DFT results

r2SCAN run on Ba2MgIn intermetallic in Fm-3m finished: electrons per atom (filled shells, Ba 5p) = 6.0, band centre from the Fermi level (filled shells, Ba 5p) = -14.06 eV, electrons per atom (filled shells, In 5s) = 1.7, band centre from the Fermi level (filled shells, In 5s) = -4.90 eV, electrons per atom (filled shells, In 5p) = 3.3, band centre from the Fermi level (filled shells, In 5p) = -0.80 eV
LDA run on TlCaSbCl6 in P312 finished: mean electron mass = 1.32 m_e